| formula | symmetry | functional | result |
|---|---|---|---|
| Hf$_{2}$VPt | Fm-3m, no. 225 | r2SCAN+D3(BJ) | unit cell volume 280.4 Å³; number of atoms in the cell 16; volume per atom 17.52 Å³ |
| SnHgZn2S4 | I-42m | PET-MAD-S 1.6 (machine-learned potential) | unit cell volume 387.5 Å³; number of atoms in the cell 16 |
| C$_{7}$H$_{5}$BrO$_{2}$ | P2$_{1}$/c, no. 14 | r2SCAN+rVV10 | unit cell volume (Z = 4) 675.0 Å³ |
| ZrIrCuAl | F-43m, no. 216 | LDA | unit cell volume (16 atoms) 240.6 Å³ |
| TaIr$_{3}$ | P6$_{3}$/mmc, no. 194 | r2SCAN | unit cell volume 119.1 Å³; number of atoms in the cell 8; volume per atom 14.88 Å³ |
| K$_{2}$PdSb$_{2}$ | Cmcm, no. 63 | r2SCAN+rVV10 | unit cell volume (20 atoms) 640.0 Å³; volume per atom 32.00 Å³ |
| Sn$_{2}$GeSi | I2$_{1}$2$_{1}$2$_{1}$, no. 24 | PBEsol | unit cell volume 440.1 Å³; number of atoms in the cell 16 |
| Ba$_{8}$Ca$_{7}$HgMo$_{8}$F$_{56}$ | P1, no. 1 | r2SCAN+U | unit cell volume (80 atoms) 1209 Å³ |